* ZnMo$_2$B$_2$ in Pmmn: a learned potential, quasi-harmonic to first order, on a structure that the potential relaxed and DFT didn't direction-averaged linear CTE at room temperature (MLIP) 7.6 10⁻⁶/K, linear thermal expansivity α averaged over 300–1000 K with a machine-learned force field 8.6 10⁻⁶/K, average Grüneisen parameter at room temperature from a machine-learning potential 1.61, MLIP-predicted isochoric thermal pressure coefficient at room temperature 4.65 MPa/K, linear thermal expansion coefficient along the a axis at room temperature from a machine-learning potential 5.3 10⁻⁶/K, b-axis CTE at room temperature (ML potential) 5.9 10⁻⁶/K
* MoVInO$_7$ in R3: PET-MAD, quasi-harmonic to first order (on a structure that the potential relaxed and DFT didn't) direction-averaged linear CTE at room temperature (MLIP) 8.0 10⁻⁶/K, linear thermal expansivity α averaged over 300–1000 K with a machine-learned force field 9.8 10⁻⁶/K, average Grüneisen parameter at room temperature from a machine-learning potential 0.22, linear thermal expansion coefficient along the a axis at room temperature from a machine-learning potential 16.8 10⁻⁶/K, b-axis CTE at room temperature (ML potential) 16.8 10⁻⁶/K, thermal expansion coefficient along the c axis at room temperature from a machine-learned potential -9.6 10⁻⁶/K
* HgZr$_2$C in P6$_3$/mmc: a learned potential, quasi-harmonic to first order, on a structure that the potential relaxed and DFT didn't direction-averaged linear CTE at room temperature (MLIP) 7.5 10⁻⁶/K, linear thermal expansivity α averaged over 300–1000 K with a machine-learned force field 8.1 10⁻⁶/K, average Grüneisen parameter at room temperature from a machine-learning potential 1.48, MLIP-predicted isochoric thermal pressure coefficient at room temperature 2.99 MPa/K, linear thermal expansion coefficient along the a axis at room temperature from a machine-learning potential 7.4 10⁻⁶/K, b-axis CTE at room temperature (ML potential) 7.4 10⁻⁶/K
* PaHfTc2 in Fm-3m: PET-OMat, quasi-harmonic to first order (on a structure that the potential relaxed and DFT didn't) direction-averaged linear CTE at room temperature (MLIP) 5.7 10⁻⁶/K, linear thermal expansivity α averaged over 300–1000 K with a machine-learned force field 5.9 10⁻⁶/K, average Grüneisen parameter at room temperature from a machine-learning potential 1.36, linear thermal expansion coefficient along the a axis at room temperature from a machine-learning potential 5.7 10⁻⁶/K, b-axis CTE at room temperature (ML potential) 5.7 10⁻⁶/K, thermal expansion coefficient along the c axis at room temperature from a machine-learned potential 5.7 10⁻⁶/K
* W$_5$Ti$_2$Hf in I4/mmm: PET-OMAD, quasi-harmonic to first order (on a structure that the potential relaxed and DFT didn't) direction-averaged linear CTE at room temperature (MLIP) 7.2 10⁻⁶/K, linear thermal expansivity α averaged over 300–1000 K with a machine-learned force field 7.5 10⁻⁶/K, average Grüneisen parameter at room temperature from a machine-learning potential 1.79, linear thermal expansion coefficient along the a axis at room temperature from a machine-learning potential 7.8 10⁻⁶/K, b-axis CTE at room temperature (ML potential) 7.8 10⁻⁶/K, thermal expansion coefficient along the c axis at room temperature from a machine-learned potential 6.1 10⁻⁶/K
* TlHgPd$_3$Se$_2$ in R$\bar{3}$m: PET-OMAD, quasi-harmonic to first order (on a structure that the potential relaxed and DFT didn't) direction-averaged linear CTE at room temperature (MLIP) 19.6 10⁻⁶/K, linear thermal expansion coefficient along the a axis at room temperature from a machine-learning potential 11.9 10⁻⁶/K, b-axis CTE at room temperature (ML potential) 11.9 10⁻⁶/K, thermal expansion coefficient along the c axis at room temperature from a machine-learned potential 35.1 10⁻⁶/K
* LuB2C2 in P4/mbm: a learned potential, quasi-harmonic to first order, on a structure that the potential relaxed and DFT didn't direction-averaged linear CTE at room temperature (MLIP) 6.0 10⁻⁶/K, linear thermal expansivity α averaged over 300–1000 K with a machine-learned force field 7.5 10⁻⁶/K, average Grüneisen parameter at room temperature from a machine-learning potential 1.25, MLIP-predicted isochoric thermal pressure coefficient at room temperature 3.05 MPa/K, linear thermal expansion coefficient along the a axis at room temperature from a machine-learning potential 1.7 10⁻⁶/K, b-axis CTE at room temperature (ML potential) 1.7 10⁻⁶/K
* OsTaSb in F$\bar{4}$3m: a learned potential, quasi-harmonic to first order, on a structure that the potential relaxed and DFT didn't direction-averaged linear CTE at room temperature (MLIP) 5.1 10⁻⁶/K, linear thermal expansivity α averaged over 300–1000 K with a machine-learned force field 5.3 10⁻⁶/K, average Grüneisen parameter at room temperature from a machine-learning potential 1.57, MLIP-predicted isochoric thermal pressure coefficient at room temperature 3.14 MPa/K, linear thermal expansion coefficient along the a axis at room temperature from a machine-learning potential 5.1 10⁻⁶/K, b-axis CTE at room temperature (ML potential) 5.1 10⁻⁶/K
* Zr$_2$MnLi$_4$Br$_{12}$ in Cmmm: a learned potential, quasi-harmonic to first order, on a structure that the potential relaxed and DFT didn't direction-averaged linear CTE at room temperature (MLIP) 33.3 10⁻⁶/K, average Grüneisen parameter at room temperature from a machine-learning potential 1.41, MLIP-predicted isochoric thermal pressure coefficient at room temperature 2.21 MPa/K, linear thermal expansion coefficient along the a axis at room temperature from a machine-learning potential 31.4 10⁻⁶/K, b-axis CTE at room temperature (ML potential) 44.2 10⁻⁶/K, thermal expansion coefficient along the c axis at room temperature from a machine-learned potential 24.4 10⁻⁶/K
* GaZr$_2$Sc in P4/mmm: PET-OMat, quasi-harmonic to first order (on a structure that the potential relaxed and DFT didn't) direction-averaged linear CTE at room temperature (MLIP) 10.3 10⁻⁶/K, average Grüneisen parameter at room temperature from a machine-learning potential 1.37, linear thermal expansion coefficient along the a axis at room temperature from a machine-learning potential 5.4 10⁻⁶/K, b-axis CTE at room temperature (ML potential) 5.4 10⁻⁶/K, thermal expansion coefficient along the c axis at room temperature from a machine-learned potential 20.2 10⁻⁶/K
* AgZnIn4 in I422: PET-OMAD, quasi-harmonic to first order, on a structure that the potential relaxed and DFT didn't direction-averaged linear CTE at room temperature (MLIP) 33.7 10⁻⁶/K, linear thermal expansion coefficient along the a axis at room temperature from a machine-learning potential 50.5 10⁻⁶/K, b-axis CTE at room temperature (ML potential) 50.5 10⁻⁶/K, thermal expansion coefficient along the c axis at room temperature from a machine-learned potential -0.1 10⁻⁶/K
* filled skutterudite Os$_4$BaAs$_{12}$: a learned potential, quasi-harmonic to first order, on a structure that the potential relaxed and DFT didn't direction-averaged linear CTE at room temperature (MLIP) 7.4 10⁻⁶/K, linear thermal expansivity α averaged over 300–1000 K with a machine-learned force field 7.8 10⁻⁶/K, average Grüneisen parameter at room temperature from a machine-learning potential 1.50, MLIP-predicted isochoric thermal pressure coefficient at room temperature 3.14 MPa/K, linear thermal expansion coefficient along the a axis at room temperature from a machine-learning potential 7.4 10⁻⁶/K, b-axis CTE at room temperature (ML potential) 7.4 10⁻⁶/K
* Al$_2$ZnNi$_5$Li$_2$ in R3m: PET-OMat, quasi-harmonic to first order (on a structure that the potential relaxed and DFT didn't) direction-averaged linear CTE at room temperature (MLIP) 14.5 10⁻⁶/K, linear thermal expansivity α averaged over 300–1000 K with a machine-learned force field 15.9 10⁻⁶/K, average Grüneisen parameter at room temperature from a machine-learning potential 1.71, linear thermal expansion coefficient along the a axis at room temperature from a machine-learning potential 14.7 10⁻⁶/K, b-axis CTE at room temperature (ML potential) 14.7 10⁻⁶/K, thermal expansion coefficient along the c axis at room temperature from a machine-learned potential 14.3 10⁻⁶/K